Calculated properties

We ran DFT (r2SCAN) on Li2TlAsI6 (R-3) (+2% uniaxial deformation along [0001], cell otherwise fixed) and found that its strain energy is 0.663 meV per atom and its uniaxial stress (+ tensile, − compressive) is 0.277 GPa.
When Mg2CdZn2S5 (I-4m2) (+3% equibiaxial strain in (001), other strain components zero) is calculated with PET-MAD-S 1.6+D3(BJ) (machine-learned potential), the strain energy is 16.24 meV per atom and the average in-plane normal stress (+ tensile, − compressive) is 3.785 GPa.
When YSc2Hf3N6 (C2/m) (+3% equibiaxial strain in (010), other strain components zero) is calculated with PET-OMAD-S (machine-learned potential), the strain energy is 34.51 meV per atom and the average in-plane normal stress (+ tensile, − compressive) is 14.59 GPa.
We ran DFT (r2SCAN) on Hg2PoTe (P4/mmm) (+3% uniaxial deformation along [110], cell otherwise fixed) (remark: doubtful) and found that its strain energy is 6.411 meV per atom.
When LaBi2O4Br (P4/mmm) (uniaxially strained by +0.8% along [100]) is calculated with DFT (r2SCAN), the strain energy is 0.434 meV per atom and the uniaxial stress (+ tensile, − compressive) is 0.937 GPa.
When Nb3Si2 (P4/mbm) (-1.6% biaxial strain parallel to (100)) is calculated with MACE-MPA-0 (machine-learned potential), the strain energy is 10.02 meV per atom and the average in-plane normal stress (+ tensile, − compressive) is -6.576 GPa.
We ran DFT (LDA) on In6NP4As (R3) (+2% equibiaxial strain in (0001), other strain components zero) and found that its strain energy is 9.992 meV per atom and its average in-plane normal stress (+ tensile, − compressive) is 3.274 GPa.
We ran rVV10 on ZrNb2ReS8 (P3m1) (-0.8% biaxial strain parallel to (0001)) and found that its strain energy is 1.885 meV per atom and its average in-plane normal stress (+ tensile, − compressive) is -1.727 GPa.